We ran PET-MAD-S 1.6 (machine-learned potential) on RbLaSTe [R3m] and found that its Hill-averaged shear modulus G_H is 19.52 GPa, its aggregate Young's modulus Y (VRH) is 48.65 GPa, its elastic stiffness c11 is 63.67 GPa, its elastic stiffness c12 is 18.79 GPa, its elastic stiffness c13 is 19.01 GPa and its elastic stiffness c33 is 48.66 GPa.

When CuInTeS [R3m] is calculated with r2SCAN+rVV10, the calculated band gap including spin-orbit coupling is 0.00 eV.

When ZrTiSnC [P63mc] is calculated with r²SCAN, the zirconium 4d occupation number per atom is 3.0, the E_F-referenced center of mass of the occupied Zr 4d partial DOS is -2.89 eV, the titanium 3d occupation number per atom is 2.8, the E_F-referenced center of mass of the occupied Ti 3d partial DOS is -2.52 eV, the tin 5s occupation number per atom is 1.5 and the E_F-referenced center of mass of the occupied Sn 5s partial DOS is -7.70 eV.

When Y6SbP4 [Cmcm] is calculated with r²SCAN, the middle principal plasma frequency normalised by the highest is 1, the solar absorptance of a flat surface is 62 %, the light transmittance τ_v of a layer of thickness 10 nm under daylight illumination is 46 %, the LSPR quality factor −ε′/ε″ (λ = 633 nm) is 0.00, the reflectance at 633 nm is 29 % and the absolute reflectance anisotropy between polarizations at 633 nm is 4 points.

We ran r2SCAN+rVV10 shifted to the HSE06 gap on C8H10Cl3PTi [P-1] and found that its refractive index (589 nm, 51° from c) is 1.93, its refractive index (589 nm, 39° from c) is 1.98 and its index of refraction at 33° to the a-axis for a wavelength of 589 nm is 2.03.

We ran r²SCAN on LaYSn6 [P4/mmm] and found that its imaginary part of the interband dielectric function at 0.5 eV is 90, its imaginary part of the interband dielectric function at 0.75 eV is 43, its imaginary part of the interband dielectric function at 1 eV is 46, its imaginary part of the interband dielectric function at 1.25 eV is 39, its imaginary part of the interband dielectric function at 1.5 eV is 30 and its imaginary part of the interband dielectric function at 2 eV is 23.

We ran r²SCAN on Sc3PdAl3Sn2 [P-62m] and found that its Pd quadrupolar coupling constant C_Q (absolute value) is 23.4 MHz, its highest-frequency Pd NQR line is 7.03 MHz, its EFG V_zz (Al) is -1.65 ×10²¹ V/m², its Al quadrupolar asymmetry parameter η_Q is 0.03, its Al quadrupolar coupling constant C_Q (absolute value) is 5.85 MHz and its highest-frequency Al NQR line is 1.76 MHz.

We ran r²SCAN on KPrP4O12 [P21] and found that its shortest P–O bond length is 1.49 Å, its shortest Pr–O bond length is 2.40 Å and its shortest K–O bond length is 2.80 Å.